Calculated properties

## Ga2PdRh3 (P2/m, monoclinic)
HISS results
cell volume (Z = 1): 81.81 Å³

## InIr2Ta (Fm-3m, cubic)
MACE-MPA-0 (machine-learned potential) results
volume of the conventional unit cell (Z = 4): 266.3 Å³

## LiCaBi (Pnma)
DFT (r2SCAN) results
cell volume V: 312.2 Å³
number of formula units Z: 4

## Ba8NiPt3 (R-3m, rhombohedral)
hybrid DFT (HSE06) results
unit cell volume (hexagonal axes, Z = 3): 1647 Å³

## CuInTe2 (I-42d)
DFT (r2SCAN) results
cell volume (16 atoms): 485.5 Å³

## Ba5S3SeTe (Cm, monoclinic)
hybrid DFT (HSE06) results
unit cell volume: 714.4 Å³
number of atoms in the cell: 20

## F2NReSeY (P-1, triclinic)
r²SCAN+rVV10 results
unit cell volume: 702.7 Å³
number of atoms in the cell: 48
volume per atom: 14.64 Å³

## HfW (Pm-3m, cubic)
DFT-PBEsol results
conventional cell volume: 35.75 Å³
number of atoms in the cell: 2

## MgCrO4 (I-4)
r²SCAN0 results
conventional cell volume: 269.2 Å³
number of atoms in the cell: 12
volume per atom: 22.43 Å³

## GePd2SiTi2 (Pmn2_1, orthorhombic)
SevenNet-0 (machine-learned potential) results
volume of the unit cell: 184.9 Å³
number of atoms in the cell: 12

## Br2Cl4Cs2S (I4/mmm, tetragonal)
WC results
unit cell volume (Z = 2): 539.8 Å³
volume per atom: 29.99 Å³

## Ga2Rh9W (P4/mmm, tetragonal)
DFT (r2SCAN) results
unit cell volume: 166.9 Å³
number of formula units Z: 1
volume per atom: 13.91 Å³

## Sc3Te8Tl3Zr (R-3m, rhombohedral)
r²SCAN+rVV10 results
unit cell volume (hexagonal axes, 45 atoms): 1462 Å³

## Ni2Sb2Sm (I4/mmm, tetragonal)
BEEF-vdW results
remark: not the ground state
unit cell volume: 211.4 Å³
number of formula units Z: 2

## Mn2Se6Ta (C2/m, monoclinic)
r²SCAN+rVV10 results
unit cell volume: 394.6 Å³
number of formula units Z: 2
volume per atom: 21.92 Å³

## AsCl4Cu (C2/m, monoclinic)
DFT (LDA) results
volume of the conventional unit cell: 240.7 Å³
number of atoms in the cell: 12

## AgAuBaCa (F-43m, cubic)
hybrid DFT (HSE06) results
conventional cell volume: 477.9 Å³
number of formula units Z: 4

## ordered W0.5Mo0.5N (P-3m1, trigonal)
DFT-PBE results
volume of the unit cell (4 atoms): 40.43 Å³
volume per atom: 10.11 Å³

## AlCNSi (P3m1, trigonal)
DFT (r2SCAN) results
volume of the unit cell: 41.48 Å³
number of formula units Z: 1

## AgRa2ReS6 (Fm-3m, cubic)
DFT-PBEsol results
unit-cell volume: 922.6 Å³
number of atoms in the cell: 40
volume per atom: 23.06 Å³

## Ag4Nb (I4/m, tetragonal)
DFT (r2SCAN) results
volume of the unit cell (Z = 2): 172.5 Å³

## InO3W (P-1, triclinic)
DFT (r2SCAN) results
unit cell volume (Z = 6): 407.1 Å³
volume per atom: 13.57 Å³

## In2Ni8Sb (C2/m, monoclinic)
DFT (r2SCAN) results
cell volume V (Z = 2): 283.4 Å³

## Co4MnNb (F-43m, cubic)
DFT (r2SCAN) results
cell volume: 297.4 Å³
number of formula units Z: 4
volume per atom: 12.39 Å³

## BaCaMgMoO6 (R3, rhombohedral)
DFT (r2SCAN) results
unit-cell volume (hexagonal axes, Z = 3): 376.8 Å³
volume per atom: 12.56 Å³

## Ta2Ge3 (I4/mmm)
DFT (LDA) results
unit-cell volume (10 atoms): 157.6 Å³
volume per atom: 15.76 Å³

## LiLa2NbO6 (P21/c)
DFT-PBEsol results
unit cell volume (Z = 2): 253.4 Å³
volume per atom: 12.67 Å³

## Ba2CoCrO5 (Ima2)
PBE+U results
unit-cell volume (Z = 4): 581.8 Å³

## Al2Ru3Sn (P-3m1, trigonal)
MACE-MPA-0 (machine-learned potential) results
conventional cell volume (6 atoms): 88.14 Å³
volume per atom: 14.69 Å³

## AlGa3N2Sb2 (Pm, monoclinic)
DFT (r2SCAN) results
cell volume V: 152.0 Å³
number of formula units Z: 1

## Zn4MoN4 (P1)
DFT (r2SCAN) results
conventional cell volume (Z = 8): 903.6 Å³

## AlInO4Zn (R3m, rhombohedral)
DFT (r2SCAN) results
cell volume (hexagonal axes, Z = 3): 235.5 Å³
volume per atom: 11.21 Å³